DFT results

| crystal | symmetry | case | method | remark | result |
|---|---|---|---|---|---|
| HfTe$_4$(1 1 0) surface | P4/mcc, no. 124 | Te-terminated, with Te and Hf beneath | r2SCAN+rVV10 | - | surface energy 0.3 J/m² |
| AcFeIrO6 | P312 | - | HSE06 | - | sizes of the largest moments within atomic spheres (Fe) 4.01 μB; sizes of the largest moments within atomic spheres (Ir) 1.23 μB |
| cubic Ti$_3$Zn$_2$O$_8$ | - | N$_{\mathrm{O}}$ center, 8c lattice site at (0.39, 0.39, 0.39) in reduced coordinates | r2SCAN with HSE06 band edges | further charges may be stable | emission width at 300 K (electron capture at charge 0) 0.69 eV |
| ZnY$_2$Sb | Amm2, no. 38 | - | r2SCAN+rVV10 | - | mean Bader basin volume (Y) 18.1 Å³; mean Bader basin volume (Zn) 27.7 Å³; mean Bader basin volume (Sb) 36.4 Å³ |